According to DFT (r2SCAN), orthorhombic Pt2RuY3 (Cmmm) has a NN Y–Ru separation of 2.95 Å and a NN Y–Pt separation of 2.98 Å. According to DFT (r2SCAN), Sc4TiAs5 (I4/m) has a volume of 19.8 A^3/atom.